Computed values

Crystal & Space group & System & Functional & Remark & Defect formation energy [eV] \\
\hline
V-Al compound V$_3$Al & Pm$\bar{3}$n & neutral $\mathrm{v_{V}}$ center, V-rich & DFT (r2SCAN) & - & 2.5 \\
Ag2MgSnS4 & I-4 & neutral Ag vacancy, site 2a at 0 0 0, Ag-rich & DFT (r2SCAN) & - & 1.2 \\
ordered In$_{0.125}$Ga$_{0.375}$Al$_{0.5}$As & Pm & neutral $\mathrm{V_{As}}$ center (site 7 of 8), 64-atom cell, from the pure elements & DFT-LDA & doubtful: it includes the strain energy of another functional's geometry & 3.3 \\
Hf-Ti-In compound Hf$_3$Ti$_2$In$_3$ & P6$_3$/mcm & neutral $\mathrm{Hf_{Ti}}$ center, 32-atom cell, from the pure elements & MACE-MPA-0 (machine-learned potential) & - & 0.2 \\
NbO-type WN & - & neutral $\mathrm{H_{i}}$ center, 48-atom cell, N-rich & MACE-MPA-0 (machine-learned potential) & - & 0.0 \\
Cu$_3$NbSe$_3$Te & R3m & neutral $\mathrm{Se_{Te}}$ center, 32-atom cell, from the pure elements & DFT (r2SCAN) & - & -0.5 \\
ordered HfSnS$_{2.5}$Se$_{1.5}$ & P3m1 & neutral $\mathrm{Hf_{i}}$ center, 48-atom cell, from the pure elements & TM & doubtful: it includes the strain energy of another functional's geometry & -1.2 \\
PdSbSe & P213 & neutral Sb vacancy, 24-atom cell, from the pure elements & DFT (PBEsol) & - & 2.0 \\
Li17Zn15N16 & Cmm2 & neutral N vacancy, N-rich & DFT (r2SCAN) & - & 0.6 \\
ordered Hf$_{0.75}$Zr$_{0.25}$O$_2$ & C2/m & neutral $\mathrm{V_{O}}$ center (site 1 of 3), 36-atom cell, from the pure elements & DFT (PBEsol) & doubtful: two programs disagree under PBEsol & 6.9 \\
Rb4SiS4 & P42/nmc & neutral Si vacancy, Si-rich & r2SCAN+rVV10 & - & 5.1 \\
Y2PtSi3 & P6/mmm & neutral Si vacancy, Si-rich & DFT (r2SCAN) & - & 2.4 \\
Sr2IrGe & Amm2 & neutral Ir interstitial, 32-atom cell, from the pure elements & OFR2 & doubtful: it includes the strain energy of another functional's geometry & 1.4 \\
ordered AlP$_{0.75}$As$_{0.25}$ & Amm2 & neutral $\mathrm{V_{P}}$ center (site 2 of 4), 32-atom cell, from the pure elements & PBEsol+D3 & doubtful: it includes the strain energy of another functional's geometry & 4.1 \\
Ta-W-Mo compound TaW$_5$Mo$_2$ & I4/mmm & neutral $\mathrm{V_{Mo}}$ center, 32-atom cell, from the pure elements & DFT (r2SCAN) & - & 4.4 \\
Ru2IrSi3 & P4/mmm & neutral Ru vacancy, 24-atom cell, from the pure elements & optB88-vdW & doubtful: it includes the strain energy of another functional's geometry & 0.9 \\
L12 TiRh$_3$ & - & neutral $\mathrm{V_{Ti}}$ center, Ti-rich & DFT (r2SCAN) & - & 4.8 \\
InGaTe3 & P1 & neutral In vacancy, 30-atom cell, from the pure elements & r2SCAN+D4 & - & 2.0 \\
Ga$_3$BAs$_4$ & P1 & neutral $\mathrm{V_{Ga}}$ center (site 3 of 3), 32-atom cell, from the pure elements & r2SCAN+D3(BJ) & doubtful: it includes the strain energy of another functional's geometry & 3.2 \\
HfSe (hafnium selenide) & P6$_3$/mmc & neutral $\mathrm{V_{Se}}$ center, 36-atom cell, Se-rich & r2SCAN+SOC & doubtful: it includes the strain energy of another functional's geometry & 4.0 \\
VB$_3$ (vanadium boride) & R$\bar{3}$m & neutral $\mathrm{v_{V}}$ center, 32-atom cell, V-rich & mBEEF & doubtful: it includes the strain energy of another functional's geometry & 5.1 \\
Na-Mn-Bi compound NaMnBi & P4/nmm & neutral $\mathrm{H_{i}}$ center, 24-atom cell, from the pure elements & DFT-LDA & doubtful: it includes the strain energy of another functional's geometry & 0.1 \\
LaYSbO$_2$ & I4mm & neutral $\mathrm{B_{i}}$ center, 25-atom cell, from the pure elements & SevenNet-l3i5 (machine-learned potential) & - & 1.2 \\
Ni$_3$In$_2$O$_8$ (nickel indium oxide) & C2/m & neutral $\mathrm{V_{O}}$ center, O-rich & DFT (r2SCAN) & - & 1.9 \\
W-Mo-Ru compound WMo$_2$Ru$_5$ & Fmm2 & neutral $\mathrm{Ru_{Mo}}$ center, 32-atom cell, from the pure elements & DFT (r2SCAN) & - & -0.2 \\
α-SrTa$_2$O$_6$ & - & neutral $\mathrm{V_{Ta}}$ center, Ta-rich & DFT (r2SCAN) & - & 15.6 \\
Y2AuZn & P4/mmm & neutral Au-on-Zn antisite, 32-atom cell, from the pure elements & PET-OMat-S (machine-learned potential) & - & -1.0 \\
tetragonal TiWMo₂Si₈ & No. 123 & neutral vacant tungsten site, 48-atom supercell, referenced to the pure elements & DFT (r2SCAN) & - & 4.1 \\
V$_4$C$_3$ (vanadium carbide) & Cmmm & neutral $\mathrm{v_{V}}$ center (4-fold site), 28-atom cell, C-rich & DFT-LDA & doubtful: it includes the strain energy of another functional's geometry & 3.3 \\
Pd3Ag & Cmmm & neutral N interstitial, 32-atom cell, Ag-rich & PET-MAD-S 1.6 (machine-learned potential) & - & 1.1 \\
FeZrF6 & Fm-3m & neutral Fe vacancy, 32-atom cell, from the pure elements & r2SCAN+rVV10 & doubtful: the run may have ended in a false, metastable or unconverged electronic or spin state & 1.8 \\
NiAu4Cu3 & Pmmm & neutral Cu vacancy (next to 8 Au, 2 Cu and 2 Ni), 32-atom cell, from the pure elements & SevenNet-0 (machine-learned potential) & - & 0.5 \\